First-principles data

Calculations on P-6m2 WC(10-11) on Pnma PtSi(101) with r²SCAN+rVV10 yield a work of separation of 3.43 J/m², a shortest distance across of 2.06 Å and a contact potential of -0.901 eV.